Simulation summary

TiTaNb<sub>2</sub>C<sub>4</sub> (space group I-4m2)
functional: PBEsol
lowest zone-center optical phonon frequency (negative if imaginary): 163.3 1/cm
phonon-limited in-plane resistivity ρ<sub>ab</sub> at 300 K: 16.46 μΩ·cm
e-ph resistivity at 300 K (I ∥ c): 23.98 μΩ·cm
electron-phonon interaction constant lambda: 0.632
electronic mean free path ℓ at 300 K: 5.016 nm

YSbTe (space group P4/nmm)
functional: PBEsol
ω<sub>ln</sub>: 11.4 meV
London penetration depth λ<sub>L</sub> in the clean limit: 57 nm
superconducting coherence length in the clean limit: 2836 nm
λ⟨ω²⟩: 72 meV²